{"formula": "AlBiSr₃O₆", "sg": "P2₁/c, no. 14", "xc": "DFT (r2SCAN)", "electron effective mass along a direction 3° from [100] [m_0]": 0.41, "electron effective mass at 3° from c* [m_0]": 3.2}
{"formula": "AlMoIr₂", "sg": "P4/mmm, no. 123", "xc": "DFT (r2SCAN)", "ħω_p (intraband, unscreened) [eV]": 5.81, "lowest bare plasma energy over all polarisations [eV]": 5.68, "fraction of incident sunlight absorbed by an opaque specimen [%]": 41, "light transmittance τv of a 10 nm layer [%]": 11, "width of the photon-energy range with hyperbolic dispersion [eV]": 0.00, "average interband dielectric loss factor ε″ over the 800–2500 nm band": 21}